Computed values

We ran r²SCAN with HSE06 band edges on antisite Zn on the Ta sublattice in trirutile zinc tantalate (under the most favorable growth conditions for the defect) and found that its E$_{form}$ at the VBM (q = 0) is 4.92 eV and its E$_{form}$ at the VBM (q = -3) is 7.69 eV.

We ran HSE06 on TlScVCl6 (P-31c) and found that its largest absolute integrated magnetization in any V atomic sphere is 2.49 μ_B.

When the (110) surface of rock-salt NbC (Fm-3m) (ending in half a plane of NbC over NbC) is calculated with r2SCAN, the surface energy is 2.34 J m⁻². In the lab, NbC (Fm-3m) shows a mean surface energy of 2.35 J/m².

We ran r²SCAN+rVV10 on FrGaP (No. 71) and found that its position of the reflectivity dip is 740 nm and its reflectivity at the bottom of the spectral dip is 20 %.

When CrB-type nickel monoboride (T = 300 K) is calculated with r2SCAN, the median phonon mean free path for heat conduction is 38 nm, the median v$_{g}$ (heat carriers) is 3.5 km/s and the median relaxation time of heat-carrying phonons is 10 ps.

When potassium orthostannate (K$_{4}$SnO$_{4}$) (No. 2) is calculated with r2SCAN, the single-crystal elastic constant C45 is -1.9 GPa, the single-crystal elastic constant C46 is 1.1 GPa and the single-crystal elastic constant C56 is -0.3 GPa.

We ran r2SCAN on Fe$_{7}$Ir (No. 139) and found that its net magnetization is 2.50 μ_B/atom.

We ran HSE06 on C$_{18}$H$_{12}$MnN$_{2}$O$_{4}$ (No. 2) and found that its calculated electronic band gap is 2.62 eV.

When free holes in LaIrO$_{3}$ (No. 62) is calculated with HSE06 + spin-orbit coupling, the Seebeck coefficient (1e+18 cm⁻³ doping, 900 K) is 752 μV/K, the Seebeck coefficient (1e+19 cm⁻³ doping, 900 K) is 554 μV/K, the Seebeck coefficient (1e+20 cm⁻³ doping, 900 K) is 357 μV/K and the Seebeck coefficient (1e+21 cm⁻³ doping, 900 K) is 172 μV/K.

When Ca$_{4}$Au$_{5}$Zn$_{3}$ (No. 6) is calculated with r2SCAN, the ρ × λ (worst axis) is 18.2 ×10⁻¹⁶ Ω m².

When TiCoSi (P-62m) is calculated with r2SCAN, the θ$_{CW}$ is -61 K.

When Ir$_{2}$RhAl$_{3}$ (No. 65) ((001) in-plane biaxial strain of +1%) is calculated with PBEsol, the lowest zone-center optical phonon frequency (negative if imaginary) is 107.6 cm⁻¹.